Calculated properties

Ba6N2Te3 (space group R-3c) / r2SCAN+rVV10 / density: 5.52 g/cm³ / atomization energy per atom: 4.29 eV per atom
Rb2CrVCl6 (space group No. 139) / r2SCAN+rVV10 / density: 3.30 g/cm³ / atomization energy per atom: 3.73 eV per atom
PdClF (space group Pmn21) / r²SCAN / density: 5.16 g/cm³ / energy relative to competing phases: 69 meV per atom / atomization energy per atom: 3.06 eV per atom
full-Heusler TiPd2Sn / GGA-PBEsol / lowest zone-centre optic mode frequency (negative when imaginary): 89.43 cm^-1